CuInSiS4 (space group I-4, no. 82), N replacing S by r²SCAN with HSE06 band edges -> N_unpaired (q = 0) 1, N_unpaired (q = -1) 0.00
TiFeCoNi (space group Pmmm, no. 47) by r2SCAN meta-GGA -> saturation magnetization 0.69 T, spin polarization ratio at the Fermi level -88 %
Al4CO4 (space group Cmc21, no. 36), Pb replacing Al (site 3 of 3), with 6.25% lead by DFT (PBEsol) -> calculated largest energy gap near the Fermi level 1.790 eV, calculated occupied-unoccupied gap 0.377 eV
In3GaNAs3 (space group R3m, no. 160) by HSE06 hybrid DFT -> enthalpy of formation 0.0 eV atom⁻¹
CdBeSSe (space group P3m1, no. 156) by r²SCAN+D3(BJ)-ATM -> mean high-frequency relative permittivity 5.703, mean long-wavelength refractive index 2.388
TaNiRhZn (space group I-4m2, no. 119), same cell size and shape as TaIrRhZn by r²SCAN+rVV10 -> calculated electronic band gap 0.0 eV
Ta2RuTe4 (space group P-1) by r²SCAN+rVV10 -> C24 -2.0 GPa, C25 2.5 GPa, C26 -2.8 GPa, C34 1.2 GPa, C35 -11.5 GPa, C36 -1.4 GPa
P in place of As at the interface of Pd(001) on GaAs(001), 1.56×10¹⁴ per cm² by HSE06 hybrid DFT (remark: an idealized interface; the same calculation in r2SCAN failed its lab check on Si and Ge) -> electron SBH 0.79 eV, hole barrier height 0.56 eV
HoSeF (space group Pnma, no. 62) by r2SCAN meta-GGA -> average net Bader charge per Ho atom 2.11 e, average net Bader charge per Se atom -1.29 e, average net Bader charge per F atom -0.82 e
Ba3Ce2PuO9 (space group P-3m1) by r2SCAN meta-GGA -> shortest Pu–O bond length 2.19 Å, shortest Ce–O bond length 2.22 Å, shortest Ba–O bond length 3.11 Å
Au(AsF6)2 (space group P-1) by r²SCAN+rVV10 -> B/G 2.42, longitudinal sound velocity v_L 2.55 km s⁻¹, shear wave velocity 1.32 km s⁻¹, mean sound velocity v_m 1.48 km s⁻¹, Θ_D 187 K, κ_min 0.52 W/m-K
YRu4P12 (space group Im-3, no. 204), (211) slab, P termination above YRu2 by r2SCAN meta-GGA -> electron work function 4.2 eV